ordered Ti2Ta0.5Nb0.5P in Amm2
functional: rev-vdW-DF2
remark: doubtful: it includes the strain energy of another functional's geometry
energy of mixing from Ti2TaP and Ti2NbP in the Cmcm structure: 0.018 meV/atom